First-principles data

r²SCAN run on hexagonal YFeSi [P-62m, No. 189] finished: energy above the convex hull = 95 meV atom⁻¹, cohesive energy of the solid = 4.99 eV per atom, Fermi-level density of states = 0.22 per eV per atom, Sommerfeld parameter γ from the bare DOS at E_F = 1.56 mJ/(mol K²), crystallographic density D_x = 5.23 g cm⁻³